Simulation summary

Crystal, Symmetry, Method, Maximum electromechanical coupling coefficient k_t² [%], Piezoelectric charge coefficient d33 along the direction of its maximum [pC/N], Maximum longitudinal piezoelectric stress coefficient [C/m2], "Highest e31,f of a substrate-clamped film [C/m2]", "g33,max [mV m/N]", "(e31,f²/ε)_max [GPa]"
NaCuMgSiS₄, Pc, DFT-r2SCAN, 4.3, 11.1, 0.51, 0.59, 151.2, 5.1